First-principles data

compound; space group; theory; remark; result
Sc-Ir-Ni-Pt compound Sc₂IrNi₂Pt; P1; r2SCAN; -; volume of the conventional unit cell (12 atoms) 181.7 Å³
Pb2HgSeTe2; P3m1; PBEsol; -; volume of the conventional unit cell (6 atoms) 235.8 Å³
K1 La1 O4 Rb1 Y1; P2/m; r2SCAN; -; "volume of the conventional unit cell 142.7 Å³; number of atoms in the cell 8"
K3 Nb1 O2 S2; Fmm2; r2SCAN+rVV10; -; volume of the conventional unit cell (Z = 4) 791.7 Å³
manganese ruthenium arsenide MnRuAs; P6̄2m; r2SCAN; -; "volume of the conventional unit cell (Z = 3) 132.8 Å³; volume per atom 14.76 Å³"
KGeO6I; P312; PBEsol; -; "volume of the conventional unit cell 133.2 Å³; number of atoms in the cell 9; volume per atom 14.80 Å³"
Bi3 Sb1 Te2; C2/c; SevenNet-0 (machine-learned potential); doubtful: it relaxed to a cell whose proportions differ from the given one's by over 8%; volume of the conventional unit cell (24 atoms) 816.6 Å³
potassium beryllium phosphide KBe₄P₃; P4/mmm; r2SCAN; -; "volume of the conventional unit cell 125.7 Å³; number of formula units Z 1; volume per atom 15.71 Å³"